DFT results

Q: What does r²SCAN+D4 give for Hf3Lu2S9 (C2/m)?
A: The unit-cell volume is 2619 Å³ and the number of formula units Z is 8.

Task: estimate the HSE06+D3 result for POCl3 (Pmn21).
Answer: unit-cell volume (10 atoms) 298.2 Å³

Task: estimate the r2SCAN result for CuMnGe (P-62m).
Answer: unit-cell volume 130.8 Å³ and number of formula units Z 3

Task: estimate the r²SCAN+rVV10 result for MoGdO4Cl (C2/m).
Answer: unit-cell volume (Z = 4) 491.4 Å³

Task: estimate the r2SCAN result for BeSi2S (R3m).
Answer: unit-cell volume (hexagonal axes) 212.9 Å³ and number of atoms in the cell 12

Task: estimate the BLYP result for ZnSrBaTeO6 (Cm).
Answer: unit-cell volume 282.6 Å³ and number of atoms in the cell 20

Task: estimate the MACE-MPA-0 (machine-learned potential) result for SrGeS2O8 (R-3m).
Answer: unit-cell volume (hexagonal axes) 472.9 Å³ and number of atoms in the cell 36

Task: estimate the LAK result for HgFe3C (Pm-3m) (remark: doubtful).
Answer: unit-cell volume 65.35 Å³, number of formula units Z 1 and volume per atom 13.07 Å³

Q: What does PBE give for B3Al2P5 (R3m)?
A: The unit-cell volume (hexagonal axes) is 455.4 Å³ and the number of atoms in the cell is 30.

Task: estimate the r2SCAN result for MgTm5CaS8 (Immm).
Answer: unit-cell volume 628.8 Å³ and number of formula units Z 2

Q: What does rVV10 give for Mn2TaS6 (C2/m)?
A: The unit-cell volume is 338.0 Å³, the number of atoms in the cell is 18 and the volume per atom is 18.78 Å³.

Q: What does TPSS give for zincblende SiGe?
A: The unit-cell volume (8 atoms) is 174.8 Å³.